formula	space group	functional	remark	result
Mn-Pt-Cu compound Mn2PtCu8	C2/m	GGA-PBEsol	not the ground state	conventional cell volume (22 atoms) 267.0 Å³
Th2S3 (dithorium trisulfide)	Pnma	DFT-LDA	-	unit-cell volume (Z = 4) 440.6 Å³; volume per atom 22.03 Å³
tantalum molybdenum nitride (TaMoN2)	P-6m2	HSE	-	unit cell volume (4 atoms) 41.16 Å³
TiZr3Cu2	P4mm	r2SCAN+D3(BJ)	-	unit cell volume 107.4 Å³; number of formula units Z 1; volume per atom 17.90 Å³
rock-salt yttrium monotelluride	-	rSCAN	-	volume of the unit cell (Z = 4) 233.9 Å³
AlW7	P4/mmm	PET-OMat-S (machine-learned potential)	-	cell volume V (8 atoms) 128.1 Å³; volume per atom 16.01 Å³
C4H14F4N2Si	P2_1/c	r2SCAN+rVV10	-	unit cell volume (50 atoms) 392.0 Å³
Mg3 Pb1 Se1 Te3	P3m1	r²SCAN	-	conventional cell volume 276.4 Å³; number of formula units Z 1